Q: What does PET-OMAD-S (machine-learned potential) give for tetragonal Al3 Cu3 Nb1 Ta1 (#99)?
A: The formation energy is -0.07 eV atom⁻¹.

Q: What does r2SCAN give for the (01-18) surface of CaScHf2N4 (R-3m)?
A: The workfunction is 1.90 eV.

Q: What does r2SCAN give for cubic Al1 Cr1 Ru1 V1 (#216)?
A: The first-neighbor distance r(Cr–Al) is 2.59 angstrom, the first-neighbor distance r(V–Cr) is 2.59 angstrom and the first-neighbor distance r(V–Ru) is 2.59 angstrom.

Q: What does r²SCAN with HSE06 band edges give for the N-terminated diamond(111)/ScIr interface (remark: this method failed its lab check)?
A: The barrier height ΦBn is 1.50 eV and the barrier height ΦBp is 3.79 eV.